## InMgLa₆ [Fm-3m]
isotropic Eliashberg theory in PBEsol results
superconducting temperature by isotropic Eliashberg theory: 6.3 K

## Al₅GaZn₃ [P3m1]
isotropic Eliashberg theory in r2SCAN results
superconducting temperature by isotropic Eliashberg theory: 0.9 K